Computed values

formula  symmetry  case  method  remark  surface energy [J/m2]
Ti3Cu2Ga(110)  P4/mmm  t_film = 7.9 Å  optB86b-vdW  doubtful: it includes the strain energy of another functional's geometry  1.95
TmCd2  P6/mmm  (0001) surface, ending in half a plane of Tm over 2 Cd  r2SCAN meta-GGA  -  1.10
Au3In(010)  Pmmn  -  DFT (PBEsol)  -  0.85
Pb2Se3(01-13)  P-3m1  -  r²SCAN+rVV10  -  0.24
SrBiMnFeO6(01-12)  R3  -  r²SCAN+U  -  0.98
Ti3FeRh2(110)  P4/mmm  t_film = 4.1 Å  rMS-RPBEl  doubtful: it includes the strain energy of another functional's geometry  2.12
ScZrN2(111)  P4/mmm  -  r2SCAN meta-GGA  -  1.79
Nb2Mn3Be(11-20)  R-3m  non-spin-polarized  DFT (PBEsol)  -  3.13
WBSe3(10-15)  P3m1  -  r²SCAN+rVV10  may be polar  1.15
orthorhombic FeS2(100)  -  t_film = 6.6 Å  rSCAN  doubtful: it includes the strain energy of another functional's geometry  2.05
GeSi8As7(102)  P2/m  -  r2SCAN meta-GGA  may be polar  0.29
La3CrWO6S3  P63/m  (11-20) surface, ending in half a plane of La over S  r2SCAN meta-GGA  -  0.91
La2YWO3N3(100)  P21  -  r2SCAN meta-GGA  -  1.10
Al3O3N(001)  Pnma  outermost layer a half-occupied layer of Al2O4, subsurface Al  r2SCAN meta-GGA  -  1.92
MgWF6(01-12)  R-3  -  r2SCAN meta-GGA  -  0.38
ReRuB  Cmmm  (111) surface  r2SCAN meta-GGA  perhaps lowered by a distortion  1.01